NiMnSc2O6 (R3)
functional: HSE06 fit to orders, Monte Carlo
T_C from J_ij fitted to HSE06 energies of spin configurations: 26 K